BN (F-43m), +3.6% uniaxial strain along [001], other dimensions held; DFT (PBEsol); E(ε) − E(0): 18.14 meV per atom; uniaxial tensile stress (negative in compression): 27.39 GPa
tungsten (Im-3m, cubic), under biaxial strain of -3% in the (001) plane, other dimensions fixed; PET-OMAD-S (machine-learned potential); E(ε) − E(0): 63.05 meV per atom; average in-plane stress (σ_xx + σ_yy)/2 (tensile > 0): -23.07 GPa
zinc-blende GaAs (F-43m), -3% biaxial strain in the (001) plane; Tersoff (force field); E(ε) − E(0): 18.34 meV per atom; average in-plane stress (σ_xx + σ_yy)/2 (tensile > 0): -4.519 GPa
ScAlN2 (R-3m, rhombohedral), shear strain of +1.12% between the [0001] and [11-20] directions; PET-OMAD-S+D3(BJ) (machine-learned potential); E(ε) − E(0): 0.538 meV per atom; shearing stress (τ): 1.619 GPa